Computed values

1. RbMnUS₃ (Cmcm): HSE06 calculated spin-resolved band gap (one channel) 3.51 eV
2. NdCuPb (P63/mmc): PBEsol (remark: not the ground state; doubtful) density of states N(E) averaged over approximately EF ± 0.2 eV 3.171 states/eV per atom
3. Pt2S3 (R-3m): r2SCAN+rVV10 CIELAB lightness L* 76, a* -2, b* (CIELAB color) 0.00, C* 2
4. HfTa (Pm3̄m), (001) biaxial strain, ε = -2.25%: HSE06 atomic volume 20.4 Å3/atom
5. Zn₃(AsO₄)₂ (P2₁/c), N dopant on an O site, 4e (0.18, 0.63, 0.75): r2SCAN with HSE06 band edges (0/1-) level relative to the valence band maximum 2.50 eV, (0/1-) level's depth below the conduction band minimum 1.88 eV
6. Sr2PtH4 (I4/mmm), +2% biaxial strain in the (001) plane, other dimensions held: PBEsol calculated smallest direct gap 1.301 eV
7. Rb2KInBr4 (P2/m), -1% uniaxial strain along [001]: WC atomic volume 37.7 Å3/atom
8. Eu2BiH (P4/nmm): r2SCAN+rVV10 magnitude of the Eu spin magnetic moment with spin-orbit coupling 6.64 μB, total ms (with SOC) 13.98 μB per formula unit
9. AgGaSiSe4 (I-4), P on Si's site, in the growth that favours it most: r2SCAN+rVV10 with HSE06 band edges defect formation enthalpy with the Fermi energy at midgap 0.86 eV
10. CuFeRh₂O₅ (R3m): r2SCAN+U ρ_calc 6.61 g/cc, energy relative to competing phases 27 meV per atom
11. Hf5VRh4 (P4/mmm): r2SCAN DOS(EF) (with SOC) 0.72 per eV per atom, cohesive energy including spin-orbit coupling 6.32 eV atom⁻¹
12. AuAg3 (I4/mmm), -1% biaxial strain in the (001) plane: PBEsol min. optical phonon freq. at Γ (imag. as negative) 98.46 cm-1
13. Sn₃Sb₂ (P3̄m1): PET-MAD-S 1.6 (machine-learned potential) atomic volume 30.7 Å3/atom
14. Ca₂Zn₃Ga (Cm): r2SCAN ρ × λ (worst axis) 30.4 ×10⁻¹⁶ Ω m²
15. SrIn₂As₂ (P6₃/mmc), calculated at 600 K: r2SCAN+rVV10 median mean free path of heat-carrying phonons 18 nm, median group velocity of heat-carrying phonons 2.0 km s⁻¹, thermal-conductivity-weighted median phonon lifetime 10 ps
16. Tl₄Nd₃DyS₈ (R3̄m): r2SCAN+rVV10 effective mass of electrons 0.94 m0